{"formula": "orthorhombic FeCoAl2", "sg": "Pmma", "case": "Ga atom occupying an Al lattice site (GaAl) (next to 2 Co and 6 Fe), sublattice concentration 1/16", "xc": "DFT-r2SCAN", "remark": "doubtful: the cells may be in different spin or electronic states, so their differences needn't come from the stated change", "substitution energy [eV]": 0.1}
{"formula": "hexagonal Ni3C", "sg": "P6322", "case": "Cu atom occupying a Ni lattice site (CuNi), sublattice concentration 1/18", "xc": "DFT (LDA)", "remark": "doubtful: it includes the strain energy of another functional's geometry", "substitution energy [eV]": 0.6}
{"formula": "FrZnAs", "sg": "P-6m2", "case": "In substituting for Zn, 1 in 12", "xc": "DFT-HSE06", "substitution energy [eV]": 0.9}
{"formula": "cubic IrSn2", "sg": "Fm-3m", "case": "Zn atom occupying a Sn lattice site (ZnSn), sublattice concentration 1/16", "xc": "DFT-r2SCAN", "remark": "doubtful", "substitution energy [eV]": 0.4}
{"formula": "ferroelectric RDP (RbH2PO4)", "case": "F atom occupying an O lattice site (FO) (next to 1 H and 1 P), sublattice concentration 1/16", "xc": "DFT-r2SCAN", "substitution energy [eV]": 3.2}
{"formula": "LaCrP2O8", "sg": "P-3", "case": "Ge substituting for P, 1 in 6", "xc": "DFT-PBEsol", "substitution energy [eV]": 3.9}
{"formula": "SrNi2Ga9", "sg": "P6/mmm", "case": "In substituting for Ga (2-fold site), 1 in 18", "xc": "DFT-r2SCAN", "remark": "doubtful: the cell's symmetry or starting geometry may have kept it from a lower structure", "substitution energy [eV]": 0.6}
{"formula": "beta-InSe", "sg": "P63/mmc", "case": "Sc atom occupying a Se lattice site (ScSe), sublattice concentration 1/16", "xc": "MACE-MPA-0 (machine-learned potential)", "remark": "doubtful: it includes the strain energy of another functional's geometry", "substitution energy [eV]": 1.7}
{"formula": "cubic BaSnO3", "case": "W atom occupying a Sn lattice site (WSn), sublattice concentration 1/8", "xc": "DFT-PBEsol", "remark": "doubtful", "substitution energy [eV]": -0.9}
{"formula": "cubic MgYCu2", "sg": "Fm-3m", "case": "La atom occupying an Y lattice site (LaY), sublattice concentration 1/8", "xc": "r²SCAN+SOC", "remark": "doubtful: it includes the strain energy of another functional's geometry", "substitution energy [eV]": 0.3}
{"formula": "beta1-Cu3Al", "sg": "Fm-3m", "case": "Cr atom occupying an Al lattice site (CrAl), sublattice concentration 1/8", "xc": "WC", "remark": "doubtful: it includes the strain energy of another functional's geometry", "substitution energy [eV]": 1.7}
{"formula": "rhombohedral In2Al5P2As5", "sg": "R3m", "case": "S atom occupying an As lattice site (SAs) (site 1 of 5), sublattice concentration 1/20", "xc": "DFT-HSE06", "substitution energy [eV]": 0.6}